DFT results

r2SCAN+U run on LiFeSiO4 (Pc) finished: unit cell volume (14 atoms) = 171.2 Å³